DFT results

Cu2CrSnS4 (I-42m) by PBE (remark: other calculations of this phase find no net moment) → magnetic moment 2.07 μB/formula unit
orthorhombic Fe3Cu (#25) by PBEsol (remark: another spin order may be lower) → magnetic moment 6.73 μB/formula unit
orthorhombic CsHf2Ti4GaSi9Te2 (#44) by r2SCAN+rVV10 → magnetic moment 0.00 μB/formula unit
1T-tin(IV) selenide by optB86b-vdW → magnetic moment 0.00 μB/formula unit
rhombohedral NaNiS2 (#160) by r²SCAN → magnetic moment 1.0 μB/formula unit
TbVO3 (Pnma) by r²SCAN (remark: 4f moments left out) → magnetic moment 2.0 μB/formula unit
cubic CrGa4 (#229) by r²SCAN → magnetic moment 0.00 μB/formula unit
Mg2Zr5C4N2 (R-3m) by r²SCAN → magnetic moment 0.00 μB/formula unit
triclinic SnTa2TeO10 (#1) by r²SCAN → magnetic moment 0.00 μB/formula unit
Ba7O6 (R-3) by r2SCAN+rVV10 → magnetic moment 1.07 μB/formula unit
inverse perovskite Lu3InN by r²SCAN → magnetic moment 0.00 μB/formula unit
CoNiAgAl3 (P4mm) by TM (remark: another spin order may be lower) → magnetic moment 0.61 μB/formula unit